{"compound": "trigonal HgCuSSe", "space_group": "P3m1, #156", "method": "PBEsol", "density of electronic states g(E) within roughly 0.2 eV on either side of the Fermi level [states/eV per atom]": 0.528}
{"compound": "tetragonal SrTeSe2", "space_group": "P4mm, #99", "method": "PBEsol", "remark": "doubtful: the k-mesh, or the interpolation on it, may be too coarse", "density of electronic states g(E) within roughly 0.2 eV on either side of the Fermi level [states/eV per atom]": 0.026}
{"compound": "Pt3Ag2Cu", "space_group": "P-3m1", "method": "LDA", "density of electronic states g(E) within roughly 0.2 eV on either side of the Fermi level [states/eV per atom]": 0.399}
{"compound": "Nb2WS6", "space_group": "C2/m", "system": "sheet, 1 layer", "method": "rVV10", "remark": "doubtful", "density of electronic states g(E) within roughly 0.2 eV on either side of the Fermi level [states/eV per atom]": 0.411}
{"compound": "tetragonal intermetallic CrRh4", "space_group": "I4/m, #87", "method": "PBEsol", "density of electronic states g(E) within roughly 0.2 eV on either side of the Fermi level [states/eV per atom]": 1.133, "spin polarisation of the electronic states near the Fermi level [%]": 11.44, "Voigt–Reuss–Hill shear modulus [GPa]": 160.0, "aggregate Young's modulus Y (VRH) [GPa]": 398.1, "elastic stiffness coefficient c11 [GPa]": 451.5, "elastic stiffness coefficient c12 [GPa]": 145.2}
{"compound": "rhombohedral titanium gallium nitride Ti2GaN", "space_group": "R-3m, #166", "method": "HISS", "density of electronic states g(E) within roughly 0.2 eV on either side of the Fermi level [states/eV per atom]": 0.275, "average vF [10⁵ m/s]": 4.747}
{"compound": "tetragonal ruthenium nickel silicide RuNi2Si3", "space_group": "P4/mmm, #123", "method": "HISS", "density of electronic states g(E) within roughly 0.2 eV on either side of the Fermi level [states/eV per atom]": 0.172}
{"compound": "tetragonal intermetallic CaAg3Ga", "space_group": "I4mm, #107", "system": "on the lattice of SrAg3Ga", "method": "HSE06", "density of electronic states g(E) within roughly 0.2 eV on either side of the Fermi level [states/eV per atom]": 0.393}
{"compound": "tetragonal intermetallic TaV5Rh2", "space_group": "P-4m2, #115", "method": "OFR2", "density of electronic states g(E) within roughly 0.2 eV on either side of the Fermi level [states/eV per atom]": 0.755}
{"compound": "tetragonal intermetallic Ti3ReCo2", "space_group": "P4/mmm, #123", "method": "LDA", "density of electronic states g(E) within roughly 0.2 eV on either side of the Fermi level [states/eV per atom]": 0.733}
{"compound": "tetragonal intermetallic CaZnGa3", "space_group": "I-4m2, #119", "method": "r2SCAN+SOC", "density of electronic states g(E) within roughly 0.2 eV on either side of the Fermi level [states/eV per atom]": 0.193}
{"compound": "tetragonal barium iridium oxide Ba2IrO4", "space_group": "I4/mmm, #139", "system": "-1% biaxial strain in the (001) plane", "method": "MN15-L", "density of electronic states g(E) within roughly 0.2 eV on either side of the Fermi level [states/eV per atom]": 0.483}
{"compound": "hexagonal intermetallic CrIr5", "space_group": "P-62m, #189", "method": "r2SCAN", "density of electronic states g(E) within roughly 0.2 eV on either side of the Fermi level [states/eV per atom]": 0.803}
{"compound": "tetragonal intermetallic ScNiBi2", "space_group": "P4/nmm, #129", "system": "at 0.5 GPa", "method": "mBEEF", "density of electronic states g(E) within roughly 0.2 eV on either side of the Fermi level [states/eV per atom]": 0.572}
{"compound": "hexagonal strontium nickel copper phosphide Sr2NiCuP2", "space_group": "P-6m2, #187", "method": "HSE06", "density of electronic states g(E) within roughly 0.2 eV on either side of the Fermi level [states/eV per atom]": 0.184, "Voigt–Reuss–Hill shear modulus [GPa]": 42.64, "aggregate Young's modulus Y (VRH) [GPa]": 107.6, "elastic stiffness coefficient c11 [GPa]": 146.8, "elastic stiffness coefficient c12 [GPa]": 66.82, "elastic stiffness coefficient c13 [GPa]": 35.23}
{"compound": "orthorhombic intermetallic MgRuCuZn", "space_group": "Pmmm, #47", "method": "WC", "density of electronic states g(E) within roughly 0.2 eV on either side of the Fermi level [states/eV per atom]": 0.434, "average vF [10⁵ m/s]": 4.281}
{"compound": "fcc elemental lithium", "method": "WC", "density of electronic states g(E) within roughly 0.2 eV on either side of the Fermi level [states/eV per atom]": 0.499, "average vF [10⁵ m/s]": 7.996, "Voigt–Reuss–Hill shear modulus [GPa]": 5.55, "aggregate Young's modulus Y (VRH) [GPa]": 14.63, "energy relative to the body-centred cubic (bcc) structure [meV atom⁻¹]": -2.90, "Poisson's ratio from the Hill-averaged bulk and shear moduli": 0.318, "observed": "Li (bcc, Im-3m): shear modulus = 4.24 GPa (298 K), Poisson's ratio = 0.36; Li (phase not stated): Young's modulus = 11.5 GPa (83 K, low reliability)"}
{"compound": "LaYPd2", "space_group": "P4/mmm", "system": "on the lattice of LaYAg2", "method": "PBEsol", "density of electronic states g(E) within roughly 0.2 eV on either side of the Fermi level [states/eV per atom]": 0.868, "average vF [10⁵ m/s]": 4.370, "Drude plasma energy ħω_p averaged over directions [eV]": 5.066, "ωp (basal plane) [eV]": 5.155, "ħω_p,c [eV]": 4.884, "direction-averaged ρλ [10⁻¹⁶ Ω m²]": 10.34}
{"compound": "trigonal Ga4N3As", "space_group": "P3m1, #156", "system": "-1.5% biaxial strain in the (10-10) plane", "method": "AM05", "density of electronic states g(E) within roughly 0.2 eV on either side of the Fermi level [states/eV per atom]": 0.091}
{"compound": "CaAgGa4", "space_group": "C2/m", "system": "(110) surface, 10.2 Å film", "method": "LDA", "density of electronic states g(E) within roughly 0.2 eV on either side of the Fermi level [states/eV per atom]": 0.395}
{"compound": "hexagonal Ti4ZnC2S", "space_group": "P-6m2, #187", "method": "r2SCAN", "density of electronic states g(E) within roughly 0.2 eV on either side of the Fermi level [states/eV per atom]": 0.459}
{"compound": "intermetallic LaYInGa", "system": "film, in (110) orientation,, about 8 Å thick, with Pb for the outermost In", "method": "r2SCAN", "density of electronic states g(E) within roughly 0.2 eV on either side of the Fermi level [states/eV per atom]": 0.800}
{"compound": "monoclinic tantalum phosphide TaP4", "space_group": "C2/c, #15", "method": "PBEsol", "density of electronic states g(E) within roughly 0.2 eV on either side of the Fermi level [states/eV per atom]": 0.368, "Voigt–Reuss–Hill shear modulus [GPa]": 61.63, "aggregate Young's modulus Y (VRH) [GPa]": 160.4, "Poisson's ratio from the Hill-averaged bulk and shear moduli": 0.301, "vL (polycrystal) [km s⁻¹]": 6.017, "shear sound speed (polycrystalline) [km s⁻¹]": 3.210}
{"compound": "tetragonal iron nickel antimonide FeNi6Sb", "space_group": "P4/mmm, #123", "method": "LDA", "density of electronic states g(E) within roughly 0.2 eV on either side of the Fermi level [states/eV per atom]": 0.757, "spin polarisation of the electronic states near the Fermi level [%]": -46.13, "maximum local spin moment [μ_B]": 2.821}
{"compound": "tetragonal intermetallic Rh2PtIn", "space_group": "P4/mmm, #123", "method": "HSE06", "density of electronic states g(E) within roughly 0.2 eV on either side of the Fermi level [states/eV per atom]": 0.524, "average vF [10⁵ m/s]": 5.706}
{"compound": "trigonal Ca2Au2AsSb", "space_group": "P3m1, #156", "system": "+2% biaxial strain in the (0001) plane", "method": "MN15-L", "density of electronic states g(E) within roughly 0.2 eV on either side of the Fermi level [states/eV per atom]": 0.085}
{"compound": "monoclinic intermetallic Co3CuNi4", "space_group": "Cm, #8", "system": "+3% biaxial strain in the (001) plane", "method": "HSE06", "remark": "doubtful: the cells may be in different spin or electronic states, so their differences needn't come from the stated change", "density of electronic states g(E) within roughly 0.2 eV on either side of the Fermi level [states/eV per atom]": 0.239, "spin polarisation of the electronic states near the Fermi level [%]": -11.83, "maximum local spin moment [μ_B]": 2.213}
{"compound": "tetragonal intermetallic V2Ru3Zn", "space_group": "P4/mmm, #123", "method": "OFR2", "density of electronic states g(E) within roughly 0.2 eV on either side of the Fermi level [states/eV per atom]": 0.642}
{"compound": "cubic intermetallic ScPdNiGa", "space_group": "F-43m, #216", "method": "HLE17", "density of electronic states g(E) within roughly 0.2 eV on either side of the Fermi level [states/eV per atom]": 0.601, "average vF [10⁵ m/s]": 5.132}
{"compound": "SmS2", "space_group": "P4/nmm", "method": "rVV10", "density of electronic states g(E) within roughly 0.2 eV on either side of the Fermi level [states/eV per atom]": 1.522, "maximum local spin moment [μ_B]": 5.267, "total energy with respect to the P21/c structure [meV atom⁻¹]": 51.79}
{"compound": "LaHfCu2", "space_group": "P4/mmm", "method": "PBEsol", "density of electronic states g(E) within roughly 0.2 eV on either side of the Fermi level [states/eV per atom]": 1.079, "average vF [10⁵ m/s]": 3.351, "Drude plasma energy ħω_p averaged over directions [eV]": 5.164, "ωp (basal plane) [eV]": 5.332, "ħω_p,c [eV]": 4.813, "direction-averaged ρλ [10⁻¹⁶ Ω m²]": 8.955}
{"compound": "body-centered cubic elemental tantalum", "system": "(001) surface, 4.9 Å film", "method": "WC", "density of electronic states g(E) within roughly 0.2 eV on either side of the Fermi level [states/eV per atom]": 0.797}